Calculated properties

compound  symmetry  theory  remark  result
MgAg2TiS4  I-4  AM05  -  unit cell volume (Z = 2) 354.3 Å³; volume per atom 22.14 Å³
Ta3NbSe3S3  Pm  GGA-PBEsol  -  volume of the conventional unit cell 183.5 Å³; number of atoms in the cell 10
Ca2LaPt2PdGe3  Amm2  optPBE-vdW  -  cell volume 376.8 Å³; number of atoms in the cell 18
rock-salt InP  Fm-3m  GGA-PBEsol  -  volume of the unit cell 162.6 Å³; number of atoms in the cell 8; volume per atom 20.33 Å³
NaCdAs  Pnma  HSE  -  conventional cell volume 274.4 Å³; number of formula units Z 4
NiSi2  Fm-3m  GFN1-xTB (tight binding)  -  cell volume V 179.4 Å³; number of atoms in the cell 12
Li2Ni2SeO6  C2/m  PBE+U  -  unit-cell volume (22 atoms) 221.5 Å³
YNiB2  Amm2  rev-vdW-DF2  -  cell volume 108.0 Å³; number of atoms in the cell 8
GdAuZn2Ga  I-4m2  SevenNet-l3i5 (machine-learned potential)  -  unit-cell volume (Z = 2) 194.4 Å³
Al3InPAsSb2  Amm2  r²SCAN  -  conventional cell volume (16 atoms) 426.6 Å³; volume per atom 26.66 Å³
BaSb  P-62m  r²SCAN+rVV10  -  volume of the conventional unit cell 514.6 Å³; number of atoms in the cell 12
W3MoS3Se5  P3m1  PBE+D3(BJ)  -  conventional cell volume (12 atoms) 226.6 Å³
ScRh2Si2  I4/mmm  vdW-DF2  -  unit-cell volume 165.9 Å³; number of atoms in the cell 10; volume per atom 16.59 Å³
TiAuAl  P-6m2  LDA  -  cell volume V 47.31 Å³; number of atoms in the cell 3; volume per atom 15.77 Å³
Fe2Sb2O7  C2/m  PET-OMat-S (machine-learned potential)  not the ground state; doubtful: it relaxed to a cell whose proportions differ from the given one's by over 8%  cell volume 325.4 Å³; number of formula units Z 2; volume per atom 14.79 Å³
CN  Pnnm  HSE03  -  volume of the unit cell 48.69 Å³; number of atoms in the cell 8